## rhombohedral ZnMgO2 in R-3m, (0001)-plane biaxial strain: +1%
PBE results
hole effective mass (harmonic mean over directions): 1.201 m0
E(ε) − E(0): 1.896 meV atom⁻¹
average in-plane stress (tensile positive): 3.260 GPa

## tetragonal Al3P2Sb in I-4m2, +1.6% biaxial strain parallel to (001), zero out-of-plane strain
PBE+D3 results
remark: doubtful
hole effective mass (harmonic mean over directions): 0.267 m0

## cubic Li3P (lithium phosphide) in Fm-3m
rSCAN results
hole effective mass (harmonic mean over directions): 0.427 m0

## cubic Cu4ICl3 in P-43m
GFN1-xTB (tight binding) results
hole effective mass (harmonic mean over directions): 1.944 m0
G_Hill: 14.11 GPa
Hill-averaged Young's modulus: 39.11 GPa
highest Γ-point phonon frequency of the simulation cell: 237.8 1/cm
enthalpy of mixing ΔH_mix from the F-43m end members CuI and CuCl: 10.08 meV atom⁻¹
ν_VRH: 0.386

## rhombohedral GaInN2 in R3m, uniaxial strain ∥ [0001]: -0.5%
PBEsol results
remark: doubtful: the gap is so narrow that the bands may be inverted
hole effective mass (harmonic mean over directions): 0.097 m0

## rutile tin dioxide
AM05 results
hole effective mass (harmonic mean over directions): 1.463 m0

## PbSi3C4 in P3m1
PBEsol results
hole effective mass (harmonic mean over directions): 0.586 m0
G_Hill: 130.6 GPa
Hill-averaged Young's modulus: 315.2 GPa
single-crystal elastic constant C11: 371.0 GPa
single-crystal elastic constant C12: 94.72 GPa

## BaSnHf2O6 in Pmm2
PBEsol results
remark: doubtful
hole effective mass (harmonic mean over directions): 2.312 m0

## wurtzite magnesium oxide in P6_3mc
WC results
hole effective mass (harmonic mean over directions): 0.978 m0

## antifluorite lithium telluride, uniaxial [111] strain of +2.4%, laterally clamped
LDA (VWN) results
hole effective mass (harmonic mean over directions): 0.459 m0

## LuGa2AlO6 in R3
PBE results
hole effective mass (harmonic mean over directions): 2.019 m0

## alpha-quartz GeO2 in P3221
TASK results
remark: doubtful
hole effective mass (harmonic mean over directions): 4.139 m0

## rhombohedral InScN2 in R-3m
r2SCAN results
hole effective mass (harmonic mean over directions): 0.425 m0

## tetragonal Sn2PbSrO6 in I-42m, uniaxial strain ∥ [110]: -1.5%
SCAN results
hole effective mass (harmonic mean over directions): 1.396 m0

## niningerite (magnesium sulfide), (001)-plane biaxial strain: +2%
PBEsol results
hole effective mass (harmonic mean over directions): 0.477 m0
E(ε) − E(0): 6.885 meV atom⁻¹
average in-plane stress (tensile positive): 3.037 GPa

## BSb in F-43m
PBEsol results
hole effective mass (harmonic mean over directions): 0.203 m0
highest Γ-point phonon frequency of the simulation cell: 629.8 1/cm

## Ga2AlN3 in P3m1
LDA results
hole effective mass (harmonic mean over directions): 0.474 m0

## cubic SnAsO3 in Fm-3m
SCAN results
hole effective mass (harmonic mean over directions): 1.006 m0

## rhombohedral AlGaN2 in R3m, (0001)-plane biaxial strain: +1.6%
PBEsol results
hole effective mass (harmonic mean over directions): 0.471 m0
G_Hill: 109.9 GPa
Hill-averaged Young's modulus: 272.8 GPa
single-crystal elastic constant C11: 351.2 GPa
single-crystal elastic constant C12: 96.25 GPa

## trigonal AlIn3B2N6 in P31m
PBE results
hole effective mass (harmonic mean over directions): 0.351 m0
highest Γ-point phonon frequency of the simulation cell: 1024 1/cm

## tetragonal Zn3MgS4 in I-42m
PBEsol results
hole effective mass (harmonic mean over directions): 0.423 m0

## zinc-blende gallium phosphide, pressurized to 1 GPa
r2SCAN results
hole effective mass (harmonic mean over directions): 0.227 m0
experimental value: GaP (zincblende, F-43m) at ambient pressure: hole mass = 0.5 m_e (300 K)

## orthorhombic ZnHgCdTe3 in Imm2, +3% biaxial strain parallel to (001), zero out-of-plane strain
GLLB-SC results
hole effective mass (harmonic mean over directions): 0.084 m0

## monoclinic W2CdMgO8 in P2
r2SCAN results
remark: doubtful
hole effective mass (harmonic mean over directions): 2.340 m0

## orthorhombic SbTaCl8 in Cmmm, pressurized to 2 GPa
optB88-vdW results
hole effective mass (harmonic mean over directions): 1.163 m0

## monoclinic SnBr4 (tin(IV) bromide) in P2_1/c, pressurized to 2 GPa
r2SCAN+D3(BJ) results
hole effective mass (harmonic mean over directions): 0.926 m0

## TiO2(B) in C2/m, +2% uniaxial strain along [010], other dimensions held
PBE results
remark: doubtful
hole effective mass (harmonic mean over directions): 3.709 m0
experimental value: unstrained TiO2 (anatase, I41/amd): hole mass = 0.8 m_e (298 K)

## GaAl2Sb3 in Imm2, +2.25% uniaxial strain along [010], other dimensions held
PBEsol results
hole effective mass (harmonic mean over directions): 0.138 m0
E(ε) − E(0): 4.233 meV atom⁻¹
tension-positive uniaxial stress: 2.080 GPa

## zinc-blende ZnSe in F-43m, pressurized to 1 GPa
GLLB-SC results
hole effective mass (harmonic mean over directions): 0.274 m0
experimental value: ZnSe (zincblende, F-43m) at ambient pressure: hole mass = 0.6 m_e

## orthorhombic AlIn2As3 in Imm2, in the In2AlP3 lattice
PBEsol results
hole effective mass (harmonic mean over directions): 0.145 m0

## trigonal TiSiC2 in P3m1
PBEsol results
hole effective mass (harmonic mean over directions): 0.335 m0
G_Hill: 77.90 GPa
Hill-averaged Young's modulus: 204.2 GPa
single-crystal elastic constant C11: 345.9 GPa
single-crystal elastic constant C12: 131.2 GPa

## wurtzite boron nitride, (11-20)-plane biaxial strain: -0.8%
GLLB-SC results
hole effective mass (harmonic mean over directions): 0.674 m0